Simulation summary

compound & space group & case & functional & remark & result \\
\hline
Pb$_{2}$B$_{2}$O$_{5}$ & P1, no. 1 & - & DFT-r2SCAN & - & E$_{form}$ -2.06 eV atom⁻¹ \\
SrCuSb$_{2}$ & P4/nmm, no. 129 & - & r2SCAN+rVV10 & - & unscreened Drude ħω_p 4.92 eV; smallest principal value of unscreened ħω_p 1.83 eV; position of the lowest plasmon resonance 2.48 eV; transparency bandwidth above the plasmon resonance 0.00 eV; localized surface plasmon resonance quality factor −ε$_{1}$/ε$_{2}$ at 633 nm 0.29; solar absorptance α$_{s}$ (opaque) 41 % \\
Pr(0001)/Ba$_{3}$P$_{4}$(010) interface & - & - & r2SCAN+rVV10 & this method failed a lab check: work of separation & ideal work of separation 1.44 J/m2 \\
AgGaGeSe4 & I-4 & at 300 K & r2SCAN+rVV10 & - & intragranular κ$_{lat}$ along the a axis (grain size 100 nm) 1.4 W m⁻¹ K⁻¹; lattice thermal conductivity along the b axis within a single 100 nm grain 1.4 W m⁻¹ K⁻¹; c-axis κ$_{ph}$ within one 100 nm crystallite 1.5 W m⁻¹ K⁻¹ \\